Simulation summary

Within r2SCAN+rVV10, K5GaI6 (C2/m, No. 12) is found to have an iodine 5p band centre (filled states only, valence band top at zero) of -1.31 eV.